First-principles data

orthorhombic Co$_3$NiSi$_8$ (cobalt nickel silicide) (space group Cmmm, No. 65) | PET-MAD-S 1.6 (machine-learned potential) | unit cell volume (Z = 2) 301.1 Å³ | volume per atom 12.55 Å³